Formula  Symmetry  Method  Result
trigonal TeAsI  P3m1  rVV10  unit cell volume (3 atoms) 98.65 Å³
NbAs  I41md  PET-OMAD-S (machine-learned potential)  unit cell volume (8 atoms) 137.7 Å³
triclinic BaAgI5Br  P1  HSE12s  unit cell volume (8 atoms) 384.6 Å³
tetragonal LuSc(PO4)2  I-4m2  r²SCAN  unit cell volume (24 atoms) 263.8 Å³
monoclinic Sn4Se3S  C2  HSE  unit cell volume (16 atoms) 444.8 Å³
Ba2Mg2P3  C2/m  r2SCAN+rVV10  unit cell volume (28 atoms) 738.6 Å³; volume per atom 26.38 Å³
monoclinic Nb3WS8  C2/m  HSE06+D3(BJ)  unit cell volume (Z = 2) 414.6 Å³
cubic Au7Ge  Fm-3m  AM05  unit cell volume (Z = 4) 545.6 Å³
hexagonal GeTiO4  P6_3mc  LDA  unit cell volume 264.6 Å³; number of atoms in the cell 12; volume per atom 22.05 Å³
monoclinic RbBiW2O8  C2/c  r2SCAN+rVV10  unit cell volume 659.5 Å³; number of atoms in the cell 48
orthorhombic PtGe2I6  Fdd2  r2SCAN+rVV10  unit cell volume (Z = 8) 3190 Å³
Mg2Al3InS8  R-3m  GGA-PBE  unit cell volume (hexagonal axes) 845.1 Å³; number of formula units Z 3; volume per atom 20.12 Å³
tetragonal Pt12AgSb3  P4/mmm  r²SCAN  unit cell volume (16 atoms) 262.9 Å³; volume per atom 16.43 Å³
trigonal Hf3ZrSe8  P-3m1  PBE+D3(BJ)  unit cell volume 291.1 Å³; number of formula units Z 1
monoclinic NiCu5  C2/m  r²SCAN  unit cell volume (12 atoms) 135.1 Å³; volume per atom 11.26 Å³
triclinic Cu5C2S  P1  r²SCAN  unit cell volume 902.9 Å³; number of atoms in the cell 72
Ge5SSe3Te  R3m  r²SCAN  unit cell volume (hexagonal axes, 30 atoms) 720.7 Å³
TiNiCuAl  P-3m1  r2SCAN+rVV10  unit cell volume 106.8 Å³; number of atoms in the cell 8; volume per atom 13.36 Å³
monoclinic CdZn3Se4  Pm  GGA-PBEsol  unit cell volume 189.7 Å³; number of formula units Z 1
tetragonal Cs2Mg2PSb  P4mm  r²SCAN  unit cell volume 196.6 Å³; number of formula units Z 1
cubic Ba2LaSbO6  Fm-3m  MACE-MPA-0+D3(BJ) (machine-learned potential)  unit cell volume 655.2 Å³; number of formula units Z 4
orthorhombic Mg2STe  Pmc2_1  GGA-PBEsol  unit cell volume (8 atoms) 219.2 Å³
NaUO3  Pm-3m  r²SCAN  unit cell volume (5 atoms) 77.95 Å³
monoclinic RbMnNpS4  P2_1/m  r2SCAN+rVV10  unit cell volume 345.4 Å³; number of atoms in the cell 14